{"compound": "Mg3PtAu2", "space_group": "P4/mmm, no. 123", "method": "DFT (r2SCAN)", "plasma frequency along the a axis [eV]": 8.0, "ωp (E ∥ c) [eV]": 7.1}
{"compound": "Ta5Al3C", "space_group": "P63/mcm", "method": "PBEsol with spin–orbit coupling", "plasma frequency along the a axis [eV]": 1.6, "ωp (E ∥ c) [eV]": 3.3}
{"compound": "MgZrBi", "space_group": "P4/nmm, no. 129", "method": "PBEsol with spin–orbit coupling", "plasma energy ħω_p [eV]": 2.8, "vF,rms [×10⁶ m/s]": 0.54, "logarithmic average phonon frequency ω_log [meV]": 15, "ħω̄_2 [meV]": 18, "λ⟨(ħω)²⟩ [meV²]": 31, "phonon energy at which the cumulative electron-phonon coupling λ(ω) reaches half its total [meV]": 18}
{"compound": "SmRu2B2", "space_group": "Fddd, no. 70", "method": "DFT (r2SCAN)", "plasma energy ħω_p [eV]": 2.9, "vF,rms [×10⁶ m/s]": 0.37, "electronic density of states N(EF) for both spin directions [per eV per atom]": 0.33, "EPC constant λ": 0.37, "electron–phonon transport coupling constant λtr": 0.40, "median phonon energy weighted by α_tr²F(ω)/ω [meV]": 15}
{"compound": "Nb5AlP2", "space_group": "I4/mcm, no. 140", "method": "DFT (r2SCAN)", "plasma frequency along the a axis [eV]": 3.9, "ωp (E ∥ c) [eV]": 4.3}
{"compound": "BaPd5", "space_group": "P6/mmm, no. 191", "method": "DFT (r2SCAN)", "plasma frequency along the a axis [eV]": 3.8, "ωp (E ∥ c) [eV]": 4.9}
{"compound": "LaRu2Al2B", "space_group": "P4/mmm", "method": "DFT (r2SCAN)", "plasma frequency along the a axis [eV]": 2.8, "ωp (E ∥ c) [eV]": 3.6}
{"compound": "ErMgSn", "space_group": "I4/mmm, no. 139", "method": "DFT (r2SCAN)", "plasma energy ħω_p [eV]": 3.2, "vF,rms [×10⁶ m/s]": 0.54, "logarithmic average phonon frequency ω_log [meV]": 14, "ħω̄_2 [meV]": 17, "λ⟨(ħω)²⟩ [meV²]": 59, "phonon energy at which the cumulative electron-phonon coupling λ(ω) reaches half its total [meV]": 16}
{"compound": "Ti3GaC2 MAX phase", "method": "DFT (r2SCAN)", "plasma energy ħω_p [eV]": 3.6, "vF,rms [×10⁶ m/s]": 0.47, "logarithmic average phonon frequency ω_log [meV]": 26, "ħω̄_2 [meV]": 40, "λ⟨(ħω)²⟩ [meV²]": 380, "phonon energy at which the cumulative electron-phonon coupling λ(ω) reaches half its total [meV]": 30}
{"compound": "YHfPd4Al2", "space_group": "P-6m2, no. 187", "method": "PBEsol with spin–orbit coupling", "plasma frequency along the a axis [eV]": 5.2, "ωp (E ∥ c) [eV]": 3.4}
{"compound": "LaNi2P2", "space_group": "I4/mmm", "method": "DFT (r2SCAN)", "plasma frequency along the a axis [eV]": 4.3, "ωp (E ∥ c) [eV]": 4.9}
{"compound": "BaPtSn3", "space_group": "I4mm, no. 107", "method": "DFT (r2SCAN)", "plasma energy ħω_p [eV]": 4.3, "vF,rms [×10⁶ m/s]": 0.77, "electronic density of states N(EF) for both spin directions [per eV per atom]": 0.32, "EPC constant λ": 0.33, "electron–phonon transport coupling constant λtr": 0.32, "median phonon energy weighted by α_tr²F(ω)/ω [meV]": 11}
{"compound": "MgPd7As2", "space_group": "I4/mmm, no. 139", "method": "DFT (r2SCAN)", "plasma frequency along the a axis [eV]": 4.0, "ωp (E ∥ c) [eV]": 4.4}
{"compound": "PdAsSe", "space_group": "P2_13, no. 198", "method": "DFT (r2SCAN)", "plasma energy ħω_p [eV]": 3.6, "vF,rms [×10⁶ m/s]": 0.39, "electronic density of states N(EF) for both spin directions [per eV per atom]": 0.64, "EPC constant λ": 0.49, "electron–phonon transport coupling constant λtr": 0.49, "median phonon energy weighted by α_tr²F(ω)/ω [meV]": 16}
{"compound": "TiTaC2", "space_group": "P4/mmm, no. 123", "method": "PBEsol with spin–orbit coupling", "plasma frequency along the a axis [eV]": 6.2, "ωp (E ∥ c) [eV]": 6.3}
{"compound": "FeB-type zirconium monogermanide", "method": "DFT (r2SCAN)", "plasma frequency along the a axis [eV]": 2.3, "b-axis plasma energy [eV]": 2.3, "ωp (E ∥ c) [eV]": 2.5}
{"compound": "Ti2NbSi2", "space_group": "P4/mbm, no. 127", "method": "DFT (r2SCAN)", "plasma energy ħω_p [eV]": 3.5, "vF,rms [×10⁶ m/s]": 0.40, "logarithmic average phonon frequency ω_log [meV]": 28, "ħω̄_2 [meV]": 33, "λ⟨(ħω)²⟩ [meV²]": 260, "phonon energy at which the cumulative electron-phonon coupling λ(ω) reaches half its total [meV]": 28}
{"compound": "DyNi2B2C", "space_group": "I4/mmm", "method": "DFT (r2SCAN)", "plasma energy ħω_p [eV]": 4.8, "vF,rms [×10⁶ m/s]": 0.40, "logarithmic average phonon frequency ω_log [meV]": 24, "ħω̄_2 [meV]": 39, "λ⟨(ħω)²⟩ [meV²]": 1100, "phonon energy at which the cumulative electron-phonon coupling λ(ω) reaches half its total [meV]": 22}
{"compound": "PrZn2Al2", "space_group": "I4/mmm", "method": "DFT (r2SCAN)", "plasma energy ħω_p [eV]": 4.9, "vF,rms [×10⁶ m/s]": 0.79, "logarithmic average phonon frequency ω_log [meV]": 17, "ħω̄_2 [meV]": 21, "λ⟨(ħω)²⟩ [meV²]": 120, "phonon energy at which the cumulative electron-phonon coupling λ(ω) reaches half its total [meV]": 15}
{"compound": "CoGa2Al6", "space_group": "P-62m, no. 189", "method": "DFT (r2SCAN)", "plasma frequency along the a axis [eV]": 4.9, "ωp (E ∥ c) [eV]": 8.8}
{"compound": "HfAu3", "space_group": "Pmmn, no. 59", "method": "PBEsol with spin–orbit coupling", "plasma frequency along the a axis [eV]": 4.3, "b-axis plasma energy [eV]": 5.3, "ωp (E ∥ c) [eV]": 3.4}
{"compound": "Nb3Si2", "space_group": "P4/mbm", "method": "DFT (r2SCAN)", "plasma energy ħω_p [eV]": 4.1, "vF,rms [×10⁶ m/s]": 0.39, "electronic density of states N(EF) for both spin directions [per eV per atom]": 0.66, "EPC constant λ": 0.67, "electron–phonon transport coupling constant λtr": 0.66, "median phonon energy weighted by α_tr²F(ω)/ω [meV]": 20}
{"compound": "D022-TiGa3", "method": "DFT (r2SCAN)", "plasma frequency along the a axis [eV]": 5.0, "ωp (E ∥ c) [eV]": 4.5}
{"compound": "SrIr2In2", "space_group": "I4/mmm", "method": "DFT (r2SCAN)", "plasma energy ħω_p [eV]": 4.4, "vF,rms [×10⁶ m/s]": 0.66, "electronic density of states N(EF) for both spin directions [per eV per atom]": 0.38, "EPC constant λ": 0.30, "electron–phonon transport coupling constant λtr": 0.29, "median phonon energy weighted by α_tr²F(ω)/ω [meV]": 8.7}